First-principles data

[r2SCAN+rVV10] hexagonal CeGdH2Br4 in P-6m2: V_zz(Gd) = 9.83 ×10²¹ V/m², EFG asymmetry parameter η at the Gd site = 0.06, magnitude of the Gd quadrupole coupling constant = 302 MHz, highest zero-field quadrupole resonance frequency of the Gd nuclei = 151 MHz
[DFT-r2SCAN] cinnabar-type HgSe in P3121: net magnetic moment μ = 0.00 μB/atom
[DFT-r2SCAN] orthorhombic Sr3Ag2Ga9 in Immm: 4d-projected electron count per Ag site in the occupied bands = 9.8, normalized first moment of the occupied Ag 4d projected density of states about E_F = -5.25 eV, 4s-projected electron count per Ga site in the occupied bands = 1.2, normalized first moment of the occupied Ga 4s projected density of states about E_F = -6.44 eV, 4p-projected electron count per Ga site in the occupied bands = 2.4, normalized first moment of the occupied Ga 4p projected density of states about E_F = -2.95 eV
[DFT-r2SCAN] Au4Zn5Al in C2/m: unscreened free-carrier plasma energy ħω_p = 7.78 eV, smallest eigenvalue of the unscreened plasma frequency tensor = 6.89 eV, position of the lowest plasmon resonance = 11.73 eV, Q_LSP (−ε′/ε″) at 633 nm = 1.2, solar-weighted absorptance of an optically thick sample = 19 %, light transmittance τ_v of a 10 nm layer = 20 %
[DFT-r2SCAN] monoclinic BiMgTaO5 in P2_1/c: 2p-projected electron count per O site in the occupied bands = 5.0, normalized first moment of the occupied O 2p projected density of states about the VBM = -2.28 eV
[r2SCAN with HSE06 band edges] chalcopyrite BeGeAs2, Al(Ge) center, in the growth that favours it most: formation energy for E_F in the middle of the band gap = -0.12 eV
[r2SCAN+rVV10 with HSE06 band edges] monoclinic ZrO2 (110) with a Cu (111) overlayer (remark: this method failed a lab check: a barrier's change between two metals on one substrate): n-type barrier height = 1.76 eV, p-type barrier height = 3.45 eV [measured: Cu on ZrO2: Schottky barrier for electrons = 3.25 eV (ALD film on (100) Si, internal photoemission)]
[DFT-HSE06] Cr4OF11 in P1: max abs(m) in Cr atomic spheres = 2.44 Bohr magnetons, max abs(m) in O atomic spheres = 0.48 Bohr magnetons